Calculated properties

[strained cells' stresses (r2SCAN+rVV10)] As2TeSe2 in C2/m: longitudinal modulus M passed to AMSET = 50 GPa
[strained cells' stresses (r2SCAN)] B1 calcium polonide: longitudinal modulus M passed to AMSET = 66 GPa
[strained cells' stresses (r2SCAN)] CsSn3As3 in Pnma, temperature: 900, bands: hse06, carriers: electrons, doping: 19: longitudinal modulus M passed to AMSET = 36 GPa
[strained cells' stresses (r2SCAN+rVV10)] lead disulfide (PbS2) in P-3m1: longitudinal modulus M passed to AMSET = 54 GPa
[strained cells' stresses (r2SCAN)] ordered Hg0.25Cd0.5Zn0.25Sb in P21, temperature: 600, bands: hse06, carriers: holes, doping: 19: longitudinal modulus M passed to AMSET = 73 GPa
[strained cells' stresses (r2SCAN)] Sc5Pt2Au3PbSn2Bi2 in Imm2, temperature: 300, bands: hse06, carriers: holes, doping: 19: longitudinal modulus M passed to AMSET = 162 GPa
[strained cells' stresses (r2SCAN)] AgScTe2 in P-421m: longitudinal modulus M passed to AMSET = 83 GPa
[strained cells' stresses (r2SCAN+rVV10)] TlLaF4 in P4/mmm: longitudinal modulus M passed to AMSET = 99 GPa
[strained cells' stresses (r2SCAN)] thallium indium selenide (TlInSe2) in R3m, temperature: 300, bands: hse06, carriers: electrons, doping: 19: longitudinal modulus M passed to AMSET = 72 GPa